crystal, space group, functional, remark, result
YMgIn, P-62m, r2SCAN, "metallic, and in good metals electrons carry most of the heat", κ_el at 300 K from the Wiedemann–Franz relation 20 W/(m·K); Pugh ratio (K/G) 1.31; P-wave velocity V_P 4.86 km/s; transverse sound velocity 2.99 km/s; Debye velocity 3.30 km/s; T_Debye 334 K; amorphous limit of the lattice thermal conductivity 0.70 W/(m·K)
LiNaMoSe4, I-4, LDA, -, theoretical band-gap energy 0.97 eV